PdSe₂O₆ (P2₁/c, no. 14) | r²SCAN | elastic modulus c44: 55.6 GPa | elastic modulus c55: 30.3 GPa | elastic modulus c66: 21.5 GPa | elastic modulus c15: 5.3 GPa | elastic modulus c25: 2.7 GPa | elastic modulus c35: 3.2 GPa
Zn₃HgCdS₅ (R3m, no. 160) | r²SCAN+D3(BJ)-ATM+SOC | formation energy from the elements: -0.81 eV atom⁻¹